Calculated properties

formula & space group & experiment & theory & Poisson ratio & density [g/cm³] & hydrostatic bulk modulus [GPa] \\
\hline
CsMo$_6$Se$_7$ & R$\bar{3}$ & density = 6.33 g/cm³ (X-ray density from lattice parameters) & r2SCAN meta-GGA & 0.34 & 6.09 & 30.8 \\